Simulation summary

V4O5F7 in P1, no. 1 | r2SCAN+U shifted to the HSE06 gap | direct-transition absorption onset at α = 1 × 10⁴ cm⁻¹ 3.16 eV | calculated E_onset − E_g 0.11 eV | direct-transition absorption onset at α = 10 × 10⁴ cm⁻¹ 3.69 eV | direct-transition absorption coefficient α(589 nm) 0.00 per μm | η_max of an ideal 0.5 μm thick solar cell (direct transitions only) 2.4 %
BiSb4Te2 in R-3m, no. 166 | vdW-DF-cx | theoretical density 7.22 g/cc | density of states at the Fermi level 0.45 per eV per atom